DFT results

Calculations on the Ta-Rh-Co-Zn compound TaRhCoZn (I-4m2) (at p = 5 GPa) with r²SCAN-L yield a N(E) within ~0.2 eV of EF of 0.364 states/eV per atom and a mean Fermi velocity ⟨vF⟩ of 5.225 10⁵ m/s.